First-principles data

## beta-TeO3
PBEsol results
unit cell volume (hexagonal axes): 280.5 Å³
number of formula units Z: 6